First-principles data

According to PET-OMat-S (machine-learned potential), Ba3LaAu4 (P4/mmm, #123) has a C44 of 10.09 GPa, a VRH Poisson's ratio of 0.331, a longitudinal acoustic velocity (polycrystalline average) of 2.512 km/s, a polycrystalline transverse sound velocity of 1.264 km/s and a Debye temperature (elastic) of 133.7 K.
According to PET-OMAD-S (machine-learned potential), Rb2BaMgSb2 (P-4m2, #115) has a C44 of 5.59 GPa, a VRH Poisson's ratio of 0.317, a longitudinal acoustic velocity (polycrystalline average) of 2.638 km/s, a polycrystalline transverse sound velocity of 1.366 km/s and a Debye temperature (elastic) of 132.3 K.
According to PET-OMAD-S (machine-learned potential), LaLuPS (R3m, #160) has a C44 of 57.79 GPa, a VRH Poisson's ratio of 0.325, a longitudinal acoustic velocity (polycrystalline average) of 4.226 km/s, a polycrystalline transverse sound velocity of 2.154 km/s and a Debye temperature (elastic) of 253.9 K.
According to MACE-MPA-0 (machine-learned potential), K2H6SiO6 (R-3) has a C44 of 16.28 GPa, a VRH Poisson's ratio of 0.362, a longitudinal acoustic velocity (polycrystalline average) of 4.571 km/s, a polycrystalline transverse sound velocity of 2.124 km/s and a Debye temperature (elastic) of 328.4 K.